First-principles data

At the r²SCAN level, hexagonal Ca2PdIn3 (P6_3/mmc, No. 194) shows an interband ε2 (0.5 eV) of 45, an interband ε2 (0.75 eV) of 48, an interband ε2 (1 eV) of 40, an interband ε2 (1.25 eV) of 40, an interband ε2 (1.5 eV) of 28 and an interband ε2 (2 eV) of 13.
According to r²SCAN, Y4RuRh2 (I4/mmm) has an interband ε2 (3 eV) of 12 and an interband ε2 (5 eV) of 8.7.
At the r²SCAN level, monoclinic AgZn4Al (C2/c, No. 15) shows an interband ε2 (0.5 eV) of 49, an interband ε2 (0.75 eV) of 38, an interband ε2 (1 eV) of 39, an interband ε2 (1.25 eV) of 43, an interband ε2 (1.5 eV) of 41 and an interband ε2 (2 eV) of 39.
According to r²SCAN, rhombohedral BaNiIr2 (R-3m, No. 166) has an interband ε2 (0.5 eV) of 32, an interband ε2 (0.75 eV) of 36, an interband ε2 (1 eV) of 46, an interband ε2 (1.25 eV) of 32, an interband ε2 (1.5 eV) of 30 and an interband ε2 (2 eV) of 16.
According to r²SCAN, orthorhombic Hf2TaGe6 (C222, No. 21) has an interband ε2 (0.5 eV) of 46, an interband ε2 (0.75 eV) of 31, an interband ε2 (1 eV) of 32, an interband ε2 (1.25 eV) of 29, an interband ε2 (1.5 eV) of 31 and an interband ε2 (2 eV) of 30.
According to r²SCAN, tetragonal AgCu2O4 (I4_1/a, No. 88) has an interband ε2 (3 eV) of 8.6 and an interband ε2 (5 eV) of 2.4.
According to r²SCAN, Ca2Pd4Sn3As (P-4m2) has an interband ε2 (0.5 eV) of 72, an interband ε2 (0.75 eV) of 57, an interband ε2 (1 eV) of 38, an interband ε2 (1.25 eV) of 24, an interband ε2 (1.5 eV) of 15 and an interband ε2 (2 eV) of 8.7.
At the r²SCAN level, hexagonal Zr4GaC2Bi (P-6m2, No. 187) shows an interband ε2 (3 eV) of 12 and an interband ε2 (5 eV) of 10.
According to r²SCAN, tetragonal Ca2NiRh3Sn4 (P-4m2, No. 115) has an interband ε2 (0.5 eV) of 94, an interband ε2 (0.75 eV) of 56, an interband ε2 (1 eV) of 31, an interband ε2 (1.25 eV) of 23, an interband ε2 (1.5 eV) of 15 and an interband ε2 (2 eV) of 11.
According to r²SCAN, cubic MgCuAgAl (F-43m, No. 216) has an interband ε2 (0.5 eV) of 20, an interband ε2 (0.75 eV) of 9.0, an interband ε2 (1 eV) of 11, an interband ε2 (1.25 eV) of 5.6, an interband ε2 (1.5 eV) of 6.1 and an interband ε2 (2 eV) of 33.
According to r²SCAN, AuBe5-type UNi5 has an interband ε2 (3 eV) of 17 and an interband ε2 (5 eV) of 9.6.
According to r²SCAN, rhombohedral NiPt2Cu (R-3m, No. 166) has an interband ε2 (3 eV) of 11 and an interband ε2 (5 eV) of 4.9.
According to r²SCAN, NbBeSi (Pnma) has an interband ε2 (0.5 eV) of 49, an interband ε2 (0.75 eV) of 41, an interband ε2 (1 eV) of 45, an interband ε2 (1.25 eV) of 33, an interband ε2 (1.5 eV) of 26 and an interband ε2 (2 eV) of 20.
According to r²SCAN, tetragonal Y2BC2 (I4/mmm, No. 139) has an interband ε2 (0.5 eV) of 7.2, an interband ε2 (0.75 eV) of 7.8, an interband ε2 (1 eV) of 8.4, an interband ε2 (1.25 eV) of 9.0, an interband ε2 (1.5 eV) of 8.7 and an interband ε2 (2 eV) of 8.4.
At the r²SCAN level, Y3RhIr2ZnSn2 (Amm2) shows an interband ε2 (0.5 eV) of 72, an interband ε2 (0.75 eV) of 50, an interband ε2 (1 eV) of 40, an interband ε2 (1.25 eV) of 24, an interband ε2 (1.5 eV) of 21 and an interband ε2 (2 eV) of 14.
According to r2SCAN+rVV10, rhombohedral LaFe (R-3m, No. 166) has an interband ε2 (0.5 eV) of 85, an interband ε2 (0.75 eV) of 52, an interband ε2 (1 eV) of 42, an interband ε2 (1.25 eV) of 29, an interband ε2 (1.5 eV) of 25 and an interband ε2 (2 eV) of 21.
At the r²SCAN level, SrPd2Si2 (Fddd) shows an interband ε2 (0.5 eV) of 87, an interband ε2 (0.75 eV) of 48, an interband ε2 (1 eV) of 29, an interband ε2 (1.25 eV) of 21, an interband ε2 (1.5 eV) of 15 and an interband ε2 (2 eV) of 7.6.
At the r²SCAN level, La3Os (Pnma) shows an interband ε2 (3 eV) of 13 and an interband ε2 (5 eV) of 6.3.
At the r²SCAN level, tetragonal Ca5GeSi2 (I4/mcm, No. 140) shows an interband ε2 (0.5 eV) of 3.9, an interband ε2 (0.75 eV) of 3.5, an interband ε2 (1 eV) of 6.9, an interband ε2 (1.25 eV) of 7.5, an interband ε2 (1.5 eV) of 9.9 and an interband ε2 (2 eV) of 13.
According to r²SCAN, tetragonal Mg4Sb2N (I4/mmm, No. 139) has an interband ε2 (3 eV) of 7.4 and an interband ε2 (5 eV) of 14.
At the r²SCAN level, tetragonal Mn2Co2NiIrAl2 (P-4m2, No. 115) shows an interband ε2 (0.5 eV) of 31, an interband ε2 (0.75 eV) of 26, an interband ε2 (1 eV) of 21, an interband ε2 (1.25 eV) of 18, an interband ε2 (1.5 eV) of 16 and an interband ε2 (2 eV) of 19.
At the r²SCAN level, tetragonal Pd6AuAl (P4/mmm, No. 123) shows an interband ε2 (3 eV) of 9.5 and an interband ε2 (5 eV) of 5.6.
According to r²SCAN, monoclinic La2Pd6As (C2/m, No. 12) has an interband ε2 (0.5 eV) of 60, an interband ε2 (0.75 eV) of 32, an interband ε2 (1 eV) of 25, an interband ε2 (1.25 eV) of 23, an interband ε2 (1.5 eV) of 21 and an interband ε2 (2 eV) of 16.
At the r²SCAN level, hexagonal Sc3PdIn3Ge2 (P-62m, No. 189) shows an interband ε2 (3 eV) of 18 and an interband ε2 (5 eV) of 8.4.
According to r²SCAN, Sr2GaAl (P21/m) has an interband ε2 (0.5 eV) of 24, an interband ε2 (0.75 eV) of 17, an interband ε2 (1 eV) of 16, an interband ε2 (1.25 eV) of 21, an interband ε2 (1.5 eV) of 16 and an interband ε2 (2 eV) of 11.
At the r²SCAN level, orthorhombic Nb14WRh (Cmmm, No. 65) shows an interband ε2 (0.5 eV) of 110, an interband ε2 (0.75 eV) of 51, an interband ε2 (1 eV) of 43, an interband ε2 (1.25 eV) of 35, an interband ε2 (1.5 eV) of 29 and an interband ε2 (2 eV) of 25.
At the r²SCAN level, tetragonal Ag2CuTeS4 (I-4, No. 82) shows an interband ε2 (3 eV) of 7.7 and an interband ε2 (5 eV) of 4.4.
According to r²SCAN, orthorhombic ScZr3Pt2 (Pmc2_1, No. 26) has an interband ε2 (0.5 eV) of 39, an interband ε2 (0.75 eV) of 34, an interband ε2 (1 eV) of 31, an interband ε2 (1.25 eV) of 32, an interband ε2 (1.5 eV) of 26 and an interband ε2 (2 eV) of 17.
At the r²SCAN level, monoclinic Ca8Au2In (C2/m, No. 12) shows an interband ε2 (3 eV) of 3.5 and an interband ε2 (5 eV) of 3.7.
According to r²SCAN, orthorhombic LaNi3Cu2 (Cmmm, No. 65) has an interband ε2 (0.5 eV) of 51, an interband ε2 (0.75 eV) of 53, an interband ε2 (1 eV) of 45, an interband ε2 (1.25 eV) of 39, an interband ε2 (1.5 eV) of 35 and an interband ε2 (2 eV) of 23.